Within GGA-PBEsol, Ti2Fe (I4/mmm) is found to have a unit cell volume of 82.25 Å³ and a number of atoms in the cell of 6.